Simulation summary

cubic Ti2MoPt in Fm-3m, #225; LDA; unit-cell volume (16 atoms) 234.0 Å³
Nb3Ti4Mo in P4/mmm; PET-OMat-S (machine-learned potential); unit-cell volume 137.2 Å³; number of atoms in the cell 8
tetragonal RuPb2 in P42/mnm, #136; SOGGA; unit-cell volume (Z = 2) 151.3 Å³
PaZrSe4 in C2/m; r²SCAN+rVV10; unit-cell volume (Z = 2) 339.4 Å³
tetragonal ScIr2In in P4/mmm, #123; TPSS; unit-cell volume (Z = 1) 66.25 Å³
tetragonal Ag2SiSn in P4/mmm, #123; r²SCAN+SOC; unit-cell volume 76.50 Å³; number of atoms in the cell 4
monoclinic CaVP4O12 in C2/c, #15; r²SCAN+U; unit-cell volume (72 atoms) 946.8 Å³; volume per atom 13.15 Å³
rhombohedral Li3V4B10F2 in R-3m, #166; r²SCAN; unit-cell volume (hexagonal axes, Z = 3) 465.7 Å³; volume per atom 8.170 Å³
trigonal SrCd2As2 in P-3m1, #164; r²SCAN+rVV10; unit-cell volume (5 atoms) 127.2 Å³; volume per atom 25.44 Å³
orthorhombic W2CoIrNi2Si6 in Fmm2, #42; r²SCAN; unit-cell volume (48 atoms) 687.6 Å³
tetragonal SrCaZn in P4/nmm, #129; r²SCAN; unit-cell volume 202.1 Å³; number of formula units Z 2
HfTiTa2Ge2 in P4mm; r²SCAN; unit-cell volume (6 atoms) 106.0 Å³
BiPt2Se3 in P-3m1; r²SCAN+rVV10; unit-cell volume 264.2 Å³; number of formula units Z 2; volume per atom 22.02 Å³
tetragonal Sc2AuCd in P4/mmm, #123; r²SCAN+SOC; unit-cell volume 81.73 Å³; number of formula units Z 1
KTa3S6 in P-62m; r²SCAN+rVV10; unit-cell volume (Z = 1) 232.5 Å³
cubic Zn8Te7S in F-43m, #216; r²SCAN+rVV10; unit-cell volume 1724 Å³; number of formula units Z 4; volume per atom 26.94 Å³